Calculated properties

Li3TaSe4 (space group P-43m); HSE06+BSE; binding energy of the lowest direct exciton 1.721 eV; energy of the lowest bright exciton 2.444 eV
TiHf2SiO8 (space group I-4m2, No. 119), at 6 GPa; HSE06+BSE; binding energy of the lowest direct exciton 0.590 eV; energy of the lowest bright exciton 5.037 eV; refractive index at 589 nm with excitons 2.094
SrPbF6 (space group R-3); G0W0+BSE; binding energy of the lowest direct exciton 2.029 eV; energy of the lowest bright exciton 5.017 eV; refractive index at 589 nm with excitons 1.597
CaHfO3 (space group R-3); HSE06+BSE; binding energy of the lowest direct exciton 0.839 eV; energy of the lowest bright exciton 5.989 eV; refractive index at 589 nm with excitons 2.009
magnesium sulfide MgS2 (space group Pa-3, No. 205), (001) biaxial strain, ε = -1%; G0W0+BSE; binding energy of the lowest direct exciton 0.574 eV; energy of the lowest bright exciton 3.970 eV; refractive index at 589 nm with excitons 2.334
LiH3O2 (space group C2/m), +1.5% biaxial strain in the (001) plane, other dimensions held; HSE06+BSE; binding energy of the lowest direct exciton 1.321 eV; energy of the lowest bright exciton 5.613 eV; refractive index at 589 nm with excitons 1.572; vs experiment: unstrained LiH3O2 (monoclinic, C2/m): refractive index = 1.46 (at 589 nm, least principal value, 298 K)
wurtzite beryllia (space group P6_3mc, No. 186), uniaxially strained by +1% along [1-100]; G0W0+BSE; binding energy of the lowest direct exciton 0.690 eV; energy of the lowest bright exciton 10.45 eV; refractive index at 589 nm with excitons 1.734; vs experiment: unstrained BeO (hexagonal, P63mc): refractive index = 1.719 (293 K); unstrained BeO (wurtzite, P63mc): exciton binding energy = 175 meV
potassium gold telluride KAuTe2 (space group P4/mbm, No. 127), (100) slab, thickness t = 4.0 Å; HSE06+BSE; binding energy of the lowest direct exciton 1.114 eV; energy of the lowest bright exciton 1.167 eV
francium potassium fluoride FrKF2 (space group R-3m, No. 166), (0001) biaxial strain, ε = -1.2%; HSE06+BSE; binding energy of the lowest direct exciton 0.932 eV; energy of the lowest bright exciton 6.137 eV; refractive index at 589 nm with excitons 1.609
BaKSeBr (space group P4/mmm, No. 123), lattice parameters set to KBaSeCl values; HSE06+BSE; binding energy of the lowest direct exciton 0.574 eV; energy of the lowest bright exciton 2.613 eV; refractive index at 589 nm with excitons 2.278
hafnium germanate (space group C222_1, No. 20); HSE06+BSE; binding energy of the lowest direct exciton 1.408 eV; refractive index at 589 nm with excitons 1.629
Rb2SCl6 (space group Fm-3m), +1% uniaxial strain along [111]; HSE06+BSE; binding energy of the lowest direct exciton 1.048 eV; energy of the lowest bright exciton 2.403 eV
Ca2Nb2O7 (space group C2/m), +2% biaxial strain in the (001) plane, other dimensions held; HSE06+BSE; binding energy of the lowest direct exciton 1.728 eV; energy of the lowest bright exciton 4.244 eV; refractive index at 589 nm with excitons 1.968; vs experiment: unstrained Ca2Nb2O7 (P21): refractive index = 1.97 (single crystal, least principal value)
potassium azide (space group R-3m, No. 166); G0W0+BSE; binding energy of the lowest direct exciton 4.040 eV; energy of the lowest bright exciton 6.424 eV; refractive index at 589 nm with excitons 1.522
krypton (space group Fm-3m, No. 225), at 3 GPa; HSE06+BSE; binding energy of the lowest direct exciton 1.066 eV; energy of the lowest bright exciton 7.874 eV; refractive index at 589 nm with excitons 1.661; vs experiment: Kr (fcc, Fm-3m) at ambient pressure: exciton binding energy = 1.53 eV (Wannier series Rydberg, fitted for n >= 2); Kr (solid, Fm-3m) at ambient pressure: refractive index = 1.346 (at 546.1 nm, solid at the triple point)
potassium thallium bromide K2TlBr3 (space group Immm, No. 71); HSE06+BSE; binding energy of the lowest direct exciton 0.927 eV; energy of the lowest bright exciton 3.564 eV; refractive index at 589 nm with excitons 2.141
wolframite-type gallium tantalate (space group P2/c, No. 13); HSE06+BSE; binding energy of the lowest direct exciton 0.564 eV; refractive index at 589 nm with excitons 2.269
zirconium germanate (space group P4/nbm, No. 125), (001) biaxial strain, ε = -1%; G0W0+BSE; binding energy of the lowest direct exciton 0.545 eV; energy of the lowest bright exciton 5.090 eV; refractive index at 589 nm with excitons 2.205
Ba2N6IBr (space group Pm, No. 6); HSE06+BSE; binding energy of the lowest direct exciton 1.519 eV; refractive index at 589 nm with excitons 2.025
strontium magnesium zinc fluoride SrMgZn2F8 (space group Cmmm, No. 65), (001) biaxial strain, ε = +1.6%; HSE06+BSE; binding energy of the lowest direct exciton 2.006 eV; refractive index at 589 nm with excitons 1.532
cristobalite-type aluminium phosphate (space group I-4, No. 82); HSE06+BSE; binding energy of the lowest direct exciton 1.562 eV; refractive index at 589 nm with excitons 1.548; vs experiment: AlPO4 (berlinite, hexagonal, P3121): refractive index = 1.529 (at 589 nm)
dipotassium carbonate (space group P2_1/m, No. 11), lattice parameters set to Ag2CO3 values; HSE06+BSE; binding energy of the lowest direct exciton 3.152 eV; refractive index at 589 nm with excitons 1.697; vs experiment: unstrained K2CO3 (monoclinic): refractive index = 1.531 (at 589 nm, single index listed)
Gd2Ti2O7 (space group C2/m); HSE06+BSE (remark: doubtful); binding energy of the lowest direct exciton 1.208 eV; energy of the lowest bright exciton 4.497 eV; refractive index at 589 nm with excitons 2.029; vs experiment: Gd2Ti2O7 (Fd-3m): refractive index = 2.34 (film, approximate)
HgCl2 (space group Pnma); G0W0+BSE; binding energy of the lowest direct exciton 0.859 eV; refractive index at 589 nm with excitons 1.940; vs experiment: refractive index = 1.72 (at 589 nm, lower of two listed values)